Computed values

* cubic In3Sn (111) (Pm-3m), 13.6 Å film: PET-OMat-S (machine-learned potential) surface energy per unit area 0.29 J/m2
* tetragonal ZrO2(001) with a fcc Au(111) overlayer: r²SCAN+rVV10 minimum interfacial distance 2.41 angstrom, dipole potential step across the interface 0.560 eV
* monoclinic IrSeSi (P21/c): r²SCAN average Bader volume of Ir 21.3 Å^3, average Bader volume of Si 9.9 Å^3, average Bader volume of Se 20.8 Å^3
* Ba2ZnBiSb (Cmc21): r²SCAN+rVV10 shifted to the HSE06 gap theoretical onset–gap separation (E_onset − E_gap) 0.20 eV, direct absorption onset at α = 10 μm⁻¹ 1.74 eV, absorption coefficient at 589 nm from direct transitions 22 per μm, ideal solar cell efficiency η (thickness L = 0.5 μm, direct absorption) 15.7 %
* CaIrSi2 (Cmcm): r²SCAN (remark: metallic, and in good metals electrons carry most of the heat) bulk modulus divided by modulus of rigidity 2.81, longitudinal sound velocity 5.10 km s⁻¹, shear sound velocity 2.51 km s⁻¹, v_m 2.81 km s⁻¹, Debye temperature 318 K, minimum lattice contribution to the thermal conductivity 0.81 W/mK
* BaLaZn2Ge2 (P-3m1): r²SCAN average Bader volume of Ba 29.1 Å^3, average Bader volume of La 23.5 Å^3, average Bader volume of Zn 20.3 Å^3, average Bader volume of Ge 29.3 Å^3
* CsK5I6 (C2/m): HSE06 theoretical band gap E_g 4.96 eV
* tetragonal Cu2HgO4 (I41/a), O vacancy: r²SCAN with HSE06 band edges (remark: further charges may be stable) number of unpaired electrons per defect of charge +2 0.00, number of unpaired electrons per defect of charge +1 1, number of unpaired electrons per defect of charge 0 0.00
* orthorhombic Ba3PdSr (Pmn21): r²SCAN+rVV10 bulk modulus 13 GPa
* stannite Cu2HgGeS4 (I-42m), holes: HSE06 + SOC peak τ-scaled power factor σS²/τ at 300 K 15 ×10¹⁰ W/(m K² s), peak τ-scaled power factor σS²/τ at 600 K 42 ×10¹⁰ W/(m K² s), peak τ-scaled power factor σS²/τ at 900 K 73 ×10¹⁰ W/(m K² s)
* monoclinic NaPu2Se6Tl3 (C2/m): r²SCAN+rVV10 Pu-site μ_spin magnitude (incl. SOC) 4.01 μB
* tetragonal Mn2Au(110) with a fcc Pt(111) overlayer: r²SCAN+rVV10 work of separation (WoS) 4.41 J/m2, minimum interfacial distance 2.63 angstrom, ΔΦ (film relative to the substrate) 1.17 eV
* orthorhombic AgCa6Pt5 (Cmmm): r²SCAN d_NN(Ca–Pt) 2.97 angstrom, d_NN(Ca–Ag) 3.07 angstrom
* spinel N4Sn3 (Fd-3m), at 600 K: r²SCAN Λ_median of heat-carrying phonons 120 nm, median group velocity of heat-carrying phonons 3.5 km s⁻¹, median lifetime of heat-carrying phonons 33 ps
* monoclinic O3Y2, +1.5% biaxial strain in the (010) plane: HSE06 theoretical minimum direct band gap 5.794 eV; vs expt.: unstrained O3Y2 (cubic, Ia-3): band gap = 5.6 eV
* Cu2Nb, thin film exposing the (110) face, about 10 Å thick ({100} on the underlying cubic axes), with Ru for the outermost Cu: r²SCAN E_vac − E_F 4.77 eV